Simulation summary

Task: estimate the MACE-MPA-0 (machine-learned potential) result for platinum silicide (Pmmn, No. 59) (remark: doubtful: it relaxed to a cell whose proportions differ from the given one's by over 8%).
Answer: unit-cell volume 61.07 Å³ and number of atoms in the cell 4

Task: estimate the r2SCAN+rVV10 result for Co₂FeIn (Immm, No. 71).
Answer: cell volume V (Z = 2) 103.7 Å³

Task: estimate the EAM (force field) result for Fe₃Pt₂Ni₅ (P2/m, No. 10).
Answer: unit cell volume (Z = 1) 115.0 Å³

Task: estimate the r2SCAN result for pyrochlore Sn₂Ta₂O₇.
Answer: cell volume (88 atoms) 1201 Å³

Q: What does LDA give for zincblende SiGe?
A: The unit cell volume is 164.7 Å³ and the number of formula units Z is 4.

Q: What does rev-vdW-DF2 give for lithium azide (C2/m, No. 12)?
A: The unit-cell volume (Z = 2) is 85.76 Å³.

Task: estimate the r2SCAN result for Li₂Ni₂Si (R3̄m, No. 166).
Answer: conventional cell volume (hexagonal axes, 15 atoms) 168.0 Å³

Task: estimate the PBEsol result for InGaB₂N₄ (I4̄2m, No. 121).
Answer: unit-cell volume 146.1 Å³ and number of formula units Z 2

Q: What does r2SCAN+U give for BaNi2Cl6 (P-31m)?
A: The unit cell volume (9 atoms) is 231.8 Å³ and the volume per atom is 25.76 Å³.

Task: estimate the PBE+U result for K₂Cr₆O₁₃ (C2/m, No. 12).
Answer: volume of the conventional unit cell (42 atoms) 527.5 Å³

Q: What does HSE06 give for Ga₂GeS (I4̄2d, No. 122)?
A: The unit cell volume is 357.0 Å³, the number of formula units Z is 4 and the volume per atom is 22.31 Å³.

Q: What does r2SCAN give for BaOs₂Ge₂ (I4/mmm, No. 139)?
A: The cell volume is 209.8 Å³, the number of atoms in the cell is 10 and the volume per atom is 20.98 Å³.